DFT results

- hexagonal La3Mg3Ni2Cu [#189]: r²SCAN volume of the unit cell (9 atoms) 203.8 Å³, volume per atom 22.65 Å³